Simulation summary

[r2SCAN meta-GGA] GdPd2Au3 [Imm2]: Gd-site μ_spin magnitude (incl. SOC) = 7.02 Bohr magnetons, net μ_spin (SOC) = 7.03 μB per formula unit
[r2SCAN meta-GGA] AgGaCr₄S₈ [F4̄3m]: density-of-states mass of conduction electrons = 0.46 m₀, 300 K effective density of conduction-band states NC = 7.9e+18 cm⁻³, E(next same-spin CB) − E(lowest CB) = 0.50 eV, effective mass of holes = 3.1 m₀, valence band DOS mass = 7.2 m₀, valence band effective density of states Nv at 300 K = 4.9e+20 cm⁻³
[r2SCAN with HSE06 band edges] Ca₂GeSiN₄ [I4̄], Ca_Ge center, in equilibrium with the host's decomposition products: defect formation energy at the valence band maximum (q = -2) = 8.32 eV
[r2SCAN with spin–orbit coupling] NdCuOTe [P4/nmm]: electrical conductivity per relaxation time σ/τ of the undoped material at 900 K = 0.0013 ×10¹⁸ per Ω m s
[r2SCAN meta-GGA] Na₂MgGeO₄ [Pc]: maximum thickness-shear electromechanical coupling coefficient k² = 22.1 %, maximum effective transverse piezoelectric coefficient e31,f = 1.00 C/m², energy-harvesting figure of merit FOM_max = 16.6 GPa
[r2SCAN+rVV10] C4H9NO4S [Pc]: electron effective mass in a direction tilted 12 degrees from the c axis = 1.8 m₀, me* (12° from a*) = 3.2 m₀, electron m* (∥ b) = 5.0 m₀
[r2SCAN meta-GGA] MnCo₆Al₅ [P3̄m1]: theoretical density = 6.60 g/cm³, energy of cohesion = 4.60 eV per atom, density of states at the Fermi energy = 0.425 per eV per atom
[r2SCAN meta-GGA] RbNa₂TmF₆ [R3] (remark: 4f levels left out): energy above hull (E_hull) = 58 meV atom⁻¹, theoretical density = 4.27 g/cm³
[HSE06 with spin–orbit coupling] CdZn₄Se₄S [Imm2], holes in the valence band: peak τ-scaled power factor σS²/τ at 600 K under the constraint abs(S) ≥ 100 μV K⁻¹ = 22 ×10¹⁰ W/(m K² s)
[r2SCAN meta-GGA] beryllium ammonium phosphate [Pna2₁]: static k value = 6.6
[r2SCAN meta-GGA] Eu₂CdTl [Fm3̄m]: imaginary part of the dielectric constant due to interband transitions at 0.5 eV = 54, imaginary part of the dielectric constant due to interband transitions at 0.75 eV = 41, imaginary part of the dielectric constant due to interband transitions at 1 eV = 29, imaginary part of the dielectric constant due to interband transitions at 1.25 eV = 21, imaginary part of the dielectric constant due to interband transitions at 1.5 eV = 18, imaginary part of the dielectric constant due to interband transitions at 2 eV = 18
[r2SCAN+rVV10] BiScSe₃ [Pnma]: formation enthalpy = -1.15 eV per atom